Calculated properties

compound  symmetry  theory  result
monoclinic CdZnP₂O₇  C2, No. 5  r2SCAN  unit cell volume (22 atoms) 251.9 Å³
trigonal ZrNiAuAl  P3̄m1, No. 164  r2SCAN  unit cell volume (8 atoms) 132.0 Å³; volume per atom 16.50 Å³
NbCo2Ag  Fm-3m  PET-OMat-S (machine-learned potential)  unit cell volume 221.3 Å³; number of formula units Z 4; volume per atom 13.83 Å³
hexagonal La₃Ag₃Si₂Ge  P6̄2m, No. 189  PBEsol  unit cell volume (Z = 1) 199.0 Å³
monoclinic CaPd₃Al  Cm, No. 8  r2SCAN  unit cell volume (20 atoms) 360.2 Å³; volume per atom 18.01 Å³
rhombohedral LaFe₁₂B₆  R3̄m, No. 166  PBE  unit cell volume (hexagonal axes, 57 atoms) 598.5 Å³; volume per atom 10.50 Å³
monoclinic InGa₃As₄  Cm, No. 8  PBEsol  unit cell volume 387.9 Å³; number of formula units Z 2
tetragonal Rb₂KTiOF₅  I4, No. 79  r2SCAN  unit cell volume 348.0 Å³; number of atoms in the cell 20
rhombohedral TiTa₂VC₃  R3m, No. 160  r2SCAN  unit cell volume (hexagonal axes, Z = 3) 242.4 Å³; volume per atom 11.55 Å³
monoclinic BiPtO₄  P2, No. 3  r²SCAN+rVV10  unit cell volume 542.6 Å³; number of formula units Z 7; volume per atom 12.92 Å³
orthorhombic Mo₂Rh₅Ir  Amm2, No. 38  r2SCAN  unit cell volume (Z = 2) 225.0 Å³
CaSeO3  P21/c  r²SCAN+rVV10  unit cell volume (Z = 4) 277.6 Å³; volume per atom 13.88 Å³
triclinic NaSn₂F₅  P1̄, No. 2  r²SCAN+rVV10  unit cell volume (Z = 2) 249.8 Å³
monoclinic ordered Rb₁.₅K₀.₅ZnPb  Pm, No. 6  r2SCAN  unit cell volume 316.6 Å³; number of atoms in the cell 8
monoclinic CuAuS₄Cl₂  C2, No. 5  rVV10  unit cell volume (Z = 2) 385.2 Å³
hexagonal Hf₂Zr₃Pb  P6̄m2, No. 187  PET-OMat-S (machine-learned potential)  unit cell volume (6 atoms) 141.5 Å³
Ta3S  Pm-3n  LDA  unit cell volume 125.2 Å³; number of formula units Z 2; volume per atom 15.65 Å³
orthorhombic In₃AlAs₃Sb  Pmm2, No. 25  AM05  unit cell volume 227.1 Å³; number of formula units Z 1
rhombohedral AgNCO  R3m, No. 160  PBEsol  unit cell volume (hexagonal axes, 12 atoms) 177.1 Å³
orthorhombic AsNO  I2₁2₁2₁, No. 24  r2SCAN  unit cell volume (12 atoms) 178.2 Å³
monoclinic Ba₂SrPbS₄  P2/m, No. 10  PET-MAD-S 1.6 (machine-learned potential)  unit cell volume (Z = 1) 240.1 Å³; volume per atom 30.01 Å³
V2TiTa2C5  R3m  PBEsol  unit cell volume (hexagonal axes) 297.2 Å³; number of formula units Z 3; volume per atom 9.907 Å³
Mn2ScZrS6  R3  r2SCAN  unit cell volume (hexagonal axes) 604.5 Å³; number of formula units Z 3; volume per atom 20.15 Å³
rhombohedral Cd₃HgSe₄  R3m, No. 160  r2SCAN  unit cell volume (hexagonal axes) 696.5 Å³; number of formula units Z 3